{"formula": "tetragonal Y3ZrIr2Rh2", "sg": "P4mm, no. 99", "case": "(2+2) SL", "xc": "PBEsol", "formation energy [eV/atom]": -0.8}
{"formula": "Y2CoTi2N5", "sg": "Cm", "xc": "r2SCAN", "formation energy [eV/atom]": -1.5}
{"formula": "orthorhombic Pt2Pd2Zn", "sg": "Immm, no. 71", "xc": "PET-OMat-S (machine-learned potential)", "formation energy [eV/atom]": -0.3}
{"formula": "BaScPt2Zn", "sg": "I-4m2", "xc": "PBEsol", "formation energy [eV/atom]": -0.8}
{"formula": "cubic NaEuB12", "sg": "Fm-3m, no. 225", "xc": "r2SCAN", "formation energy [eV/atom]": -0.3}
{"formula": "tetragonal Ni(dca)2", "sg": "P42/mnm, no. 136", "xc": "r2SCAN", "formation energy [eV/atom]": 0.3}
{"formula": "tetragonal MnNbO5", "sg": "P4/n, no. 85", "xc": "r2SCAN+rVV10", "formation energy [eV/atom]": -2.2}
{"formula": "tetragonal AgCuF3", "sg": "P4/mbm, no. 127", "xc": "r2SCAN", "formation energy [eV/atom]": -1.6}
{"formula": "MnCoSi1−xGex (x = 0.25)", "sg": "Pnma, no. 62", "case": "random alloy", "xc": "r2SCAN", "formation energy [eV/atom]": -0.4}
{"formula": "ZnSe1−xSx (x = 0.636)", "sg": "F-43m, no. 216", "case": "random alloy", "xc": "r2SCAN", "formation energy [eV/atom]": -0.9}
{"formula": "cubic OsBe4Ge", "sg": "F-43m, no. 216", "xc": "r2SCAN", "formation energy [eV/atom]": -0.2}
{"formula": "1T-VS2", "sg": "P-3m1", "xc": "r2SCAN+rVV10", "formation energy [eV/atom]": -1.0}
{"formula": "monoclinic LaPN2", "sg": "C2/c, no. 15", "xc": "r2SCAN", "formation energy [eV/atom]": -1.2}
{"formula": "tetragonal CoCuF4", "sg": "P-421m, no. 113", "case": "(2+2) SL", "xc": "PBEsol", "formation energy [eV/atom]": -1.6}
{"formula": "tetragonal CuAgB2Se4", "sg": "I-4, no. 82", "xc": "r2SCAN", "formation energy [eV/atom]": -0.1}
{"formula": "orthorhombic Tl2AgBrCl2", "sg": "Pnma, no. 62", "xc": "r2SCAN", "formation energy [eV/atom]": -0.9}